Within r2SCAN+U, Ba2YCoO5 (space group P21/c) is found to have an energy offset ΔE to the next same-spin valence band of 0.00 eV.
Within LDA, tin dioxide (SnO2) (space group P6222) (remark: doubtful: it includes the strain energy of another functional's geometry) is found to have an E_form of -1.5 eV per atom. In experiments on SnO2 (tetragonal, P42/mnm), the formation enthalpy is -580.7 kJ/mol (298 K).
Within PBEsol, MnHfBr6 (space group R-3) is found to have an E_form of -1.2 eV per atom.
Within r²SCAN, Sc2Zn15Al2 (space group R-3m) is found to have an optical absorption per unit volume of a small spherical particle in water between 400 and 700 nm of 7.7 μm²/μm³ and an optical absorption per unit volume of a small spherical particle in water between 700 and 1350 nm of 3.4 μm²/μm³.